First-principles data

N12 gives InTiHf3 (Imm2) (uniaxial [100] strain of +3%) a volume of 20.6 Å³/atom.
an optimally tuned hybrid (PBE-based) predicts that Cu2MgSiTe4 (I-42m) has a tuned share of exact exchange at short range of 34.2 % and a spread of the Wannier function that it's tuned on of 3.02 Å².
DFT (PBEsol) gives Ru3Ta2Lu (P4/mmm) a density of states within about 0.2 eV of the Fermi level of 0.764 states/eV per atom, a shear modulus (Hill average) of 72.13 GPa, a Young's modulus (Hill average) of 193.9 GPa, an elastic constant C11 of 306.5 GPa, an elastic constant C12 of 174.9 GPa and an elastic constant C13 of 166.1 GPa.
r2SCAN meta-GGA predicts that MnNi2Ga2 (P-3m1) has a nearest neighbours (Ni–Ga) of 2.40 Å and a nearest neighbours (Mn–Ni) of 2.46 Å.